[r2SCAN] HgPb2SeTe2 [P1]: conventional cell volume = 197.4 Å³, number of formula units Z = 1